We ran r²SCAN on BaCaO6Zr2 (space group #146) and found that its formation energy per atom is -3.55 eV atom⁻¹. We ran PBEsol on AlCuInLiSTe3 (space group #1) and found that its formation energy per atom is -0.53 eV atom⁻¹. When Cs2MgS4Si (space group #70) is calculated with r2SCAN+rVV10, the formation energy per atom is -1.41 eV atom⁻¹. When BiCr2GaS6 (space group #11) is calculated with r²SCAN, the formation energy per atom is -0.84 eV atom⁻¹. We ran r2SCAN+rVV10 on MnRb2S4Si (space group #70) and found that its formation energy per atom is -1.26 eV atom⁻¹. We ran r²SCAN on A15 IrTi3 and found that its formation energy per atom is -0.62 eV atom⁻¹. When AuAg (space group R-3m) is calculated with HSE06 (remark: doubtful: it includes the strain energy of another functional's geometry), the formation energy per atom is -0.05 eV atom⁻¹. As measured, Ag0.5Au0.5 (alloy, Fm-3m) has a formation enthalpy of -0.95 kcal/mol (solid solution). When CoGaNb4 (space group #124) is calculated with revTPSS, the formation energy per atom is -0.24 eV atom⁻¹. When HfNi2Rh (space group #123) is calculated with r²SCAN, the formation energy per atom is -0.61 eV atom⁻¹. When GeOsZr (space group #189) is calculated with r²SCAN, the formation energy per atom is -0.69 eV atom⁻¹. We ran r²SCAN on ReTa2W2 (space group #139) and found that its formation energy per atom is -0.30 eV atom⁻¹. When Hg3Pb2S4Se (space group #160) is calculated with PBEsol, the formation energy per atom is -0.22 eV atom⁻¹. We ran r²SCAN on Ga2MgRu (space group #63) and found that its formation energy per atom is -0.30 eV atom⁻¹. We ran PBEsol on BeHg3S4 (space group #121) and found that its formation energy per atom is -0.38 eV atom⁻¹. We ran PBEsol on Cd3S2Te (space group Imm2) and found that its formation energy per atom is -0.53 eV atom⁻¹. When Ca2In2S5 (space group #164) is calculated with r2SCAN+rVV10, the formation energy per atom is -1.49 eV atom⁻¹. When alpha-SiZr is calculated with r2SCAN+D4, the formation energy per atom is -1.00 eV atom⁻¹. Experimentally, it has a formation enthalpy of -0.802 eV/atom (FeB type, 298 K). When In3Sr2Zn2 (space group #63) is calculated with r²SCAN, the formation energy per atom is -0.38 eV atom⁻¹. When NiPdCuZn (space group F-43m) is calculated with r²SCAN, the formation energy per atom is -0.22 eV atom⁻¹. We ran r²SCAN on LaYCo2Bi4 (space group P4mm) (1 + 1 superlattice) (remark: doubtful: it includes the strain energy of another functional's geometry) and found that its formation energy per atom is -0.43 eV atom⁻¹. We ran r²SCAN on Ag2EuS4Sn (space group #23) and found that its formation energy per atom is -0.84 eV atom⁻¹. We ran HSE06 on Ge5Si3Ta2 (space group #160) (remark: doubtful: it includes the strain energy of another functional's geometry) and found that its formation energy per atom is 0.53 eV atom⁻¹. We ran r²SCAN on Fe2Ni9Sn (space group #123) and found that its formation energy per atom is -0.11 eV atom⁻¹. We ran TM on Be2HgO6Zn3 (space group #156) (remark: doubtful: it includes the strain energy of another functional's geometry) and found that its formation energy per atom is -1.51 eV atom⁻¹.